First-principles data

At the r²SCAN+rVV10 level, Pm-3m TmTl(110) on F-43m CdS(110) (remark: this method failed a lab check: work of separation) shows a work of separation W$_{sep}$ of 1.47 J/m^2.
According to r²SCAN+rVV10, InSe(0001) [P6$_3$/mmc]/cubic AlP(111)A has a work of separation W$_{sep}$ of 0.421 J/m^2, a shortest interatomic distance across the interface of 2.78 angstrom and an interfacial dipole energy of -0.513 eV.
According to r²SCAN+rVV10, Cu$_3$Au(111) bonded to Ta$_2$C(0001) (anti-CdI2 structure) has a work of separation W$_{sep}$ of 4.26 J/m^2, a min(W$_{sep}$, 2γ_metal) of 3.26 J/m^2, a Young–Dupré contact angle of 0 deg and an equilibrium interfacial distance d$_0$ of 2.23 angstrom.
At the r²SCAN+rVV10 level, cubic Ir(110)/tetragonal Ga$_2$Te$_5$(101) (remark: this method failed a lab check: work of separation) shows a work of separation W$_{sep}$ of 3.23 J/m^2.
According to r²SCAN+rVV10, Ni(111) bonded to Si$_3$N$_4$(0001) (α-silicon nitride structure) (remark: this method failed its lab check) has a work of separation W$_{sep}$ of 2.60 J/m^2, a min(W$_{sep}$, 2γ_metal) of 2.60 J/m^2 and a Young–Dupré contact angle of 87 deg.
At the r²SCAN+rVV10 level, hexagonal Mo$_2$GaC(0001)/cuprite Cu$_2$O(111) (remark: this method failed a lab check: work of separation) shows a work of separation W$_{sep}$ of 3.11 J/m^2.
According to r²SCAN+rVV10, cubic ZrRu(110)/cubic FeCo(110) has a work of separation W$_{sep}$ of 4.31 J/m^2, a shortest interatomic distance across the interface of 2.57 angstrom and a work function of the film minus that of the substrate of -0.74 eV.
According to r²SCAN+rVV10, tetragonal CuBSe$_2$(103)/tetragonal CuGaS$_2$(103) has an ideal work of separation of 1.71 J/m^2, a shortest interatomic distance across the interface of 1.93 angstrom and a dipole at the interface of -0.47 eV.